First-principles data

With r²SCAN, we obtain for RhPdCu (No. 129) a shear elastic modulus of 74.1 GPa, a Young's modulus of 198 GPa, a Poisson ratio (ν) of 0.34, a mass density of 11.2 g/cm³, a bulk modulus of elasticity of 200 GPa and a universal anisotropy factor A<sub>U</sub> of 0.86. With r²SCAN, we obtain for La<sub>2</sub>Al<sub>2</sub>GeS<sub>8</sub> (No. 36) a shear elastic modulus of 26.1 GPa, a Young's modulus of 67.3 GPa, a Poisson ratio (ν) of 0.29, a mass density of 3.70 g/cm³, a bulk modulus of elasticity of 50.5 GPa and a universal anisotropy factor A<sub>U</sub> of 0.45. Calculations on Na<sub>3</sub>IrB (No. 129) with r²SCAN yield a shear elastic modulus of 19 GPa and a Young's modulus of 45 GPa. Calculations on Ta<sub>2</sub>Ir<sub>3</sub>B<sub>5</sub> (No. 44) with r²SCAN yield a shear elastic modulus of 191 GPa and a Young's modulus of 473 GPa. Calculations on Rb<sub>2</sub>TiTe<sub>5</sub> (No. 140) with r²SCAN+rVV10 yield a shear elastic modulus of 10 GPa and a Young's modulus of 26 GPa. With r²SCAN+rVV10, we obtain for La<sub>5</sub>Se<sub>5</sub>S<sub>2</sub> (No. 12) a shear elastic modulus of 28.4 GPa, a Young's modulus of 74.3 GPa, a Poisson ratio (ν) of 0.31, a mass density of 5.52 g/cm³, a bulk modulus of elasticity of 64.8 GPa and a universal anisotropy factor A<sub>U</sub> of 0.42. With r²SCAN+rVV10, we obtain for HgNO<sub>3</sub> (No. 4) a shear elastic modulus of 8 GPa and a Young's modulus of 22 GPa. Calculations on SbCl<sub>2</sub>F<sub>5</sub> (No. 2) with r²SCAN+rVV10 yield a shear elastic modulus of 8.7 GPa, a Young's modulus of 22.4 GPa, a Poisson ratio (ν) of 0.28, a mass density of 3.07 g/cm³, a bulk modulus of elasticity of 11.1 GPa and a universal anisotropy factor A<sub>U</sub> of 15. Calculations on Y<sub>3</sub>MnGa<sub>3</sub>Ge<sub>2</sub> (No. 189) with r²SCAN yield a shear elastic modulus of 53.9 GPa, a Young's modulus of 133 GPa, a Poisson ratio (ν) of 0.23, a mass density of 6.31 g/cm³, a bulk modulus of elasticity of 82.6 GPa and a universal anisotropy factor A<sub>U</sub> of 0.43. With r²SCAN, we obtain for Ca<sub>2</sub>Pt<sub>3</sub>Ge (No. 166) a shear elastic modulus of 50.2 GPa, a Young's modulus of 133 GPa, a Poisson ratio (ν) of 0.33, a mass density of 11.1 g/cm³, a bulk modulus of elasticity of 129 GPa and a universal anisotropy factor A<sub>U</sub> of 0.97. With r²SCAN, we obtain for TaRhAu (No. 44) a shear elastic modulus of 65.0 GPa, a Young's modulus of 177 GPa, a Poisson ratio (ν) of 0.36, a mass density of 16.4 g/cm³, a bulk modulus of elasticity of 208 GPa and a universal anisotropy factor A<sub>U</sub> of 4.5. With r²SCAN, we obtain for Pd<sub>6</sub>Cu<sub>5</sub>Te (No. 71) a shear elastic modulus of 43.8 GPa, a Young's modulus of 120 GPa, a Poisson ratio (ν) of 0.37, a mass density of 10.6 g/cm³, a bulk modulus of elasticity of 158 GPa and a universal anisotropy factor A<sub>U</sub> of 3.2.